Calculated properties

Crystal & Symmetry & Functional & Result \\
\hline
orthorhombic Ti$_4$N$_3$ & Cmmm & r²SCAN & cell volume V 150.1 Å³; number of formula units Z 2; volume per atom 10.72 Å³ \\
tetragonal SnGe$_2$Te$_3$ & I4/mmm & PBEsol & conventional cell volume (12 atoms) 330.2 Å³; volume per atom 27.52 Å³ \\